Formula  Symmetry  Case  Theory  Result
tetragonal PdBaGe3  I4mm  -3% uniaxial strain along [110], other dimensions held  DFT (r2SCAN)  electronic DOS in a window of about ±0.2 eV centered on the Fermi energy 0.367 states/eV per atom; strain energy 8.006 meV per atom; stress along the uniaxial loading direction (positive for tension) -4.048 GPa
hexagonal CsBC  P6_3/mmc  -  TM  electronic DOS in a window of about ±0.2 eV centered on the Fermi energy 0.081 states/eV per atom
monoclinic Ti2VSe4Te2  C2/m  -  TPSS  electronic DOS in a window of about ±0.2 eV centered on the Fermi energy 0.504 states/eV per atom; spin polarisation in the vicinity of the Fermi level 60.82 %; maximum local spin moment 1.371 μ_B
Hf3SiO  Cmcm  +2.25% shear strain between [100] and [010]  DFT (PBEsol)  electronic DOS in a window of about ±0.2 eV centered on the Fermi energy 0.308 states/eV per atom; strain energy 3.212 meV per atom; σ_shear 2.958 GPa